Simulation summary

KZnAs (P63/mmc) was studied in r2SCAN, where its net magnetic moment equals 0.00 μB per formula unit.

EuMnI4 (P2/m) was studied in r²SCAN+U+rVV10, where its net moment equals 0.00 μB/formula unit.

Within r²SCAN+rVV10, ScNi₃H (Pm3̄m) is found to have a total magnetic moment per formula unit of 0.00 μB.

Within PBEsol, Cu₄Ga₃FeS₈ (C2) (remark: doubtful: it relaxed to a cell whose proportions differ from the given one's by over 8%; another spin order may be lower) is found to have a magnetic moment per formula unit of 4.30 μB.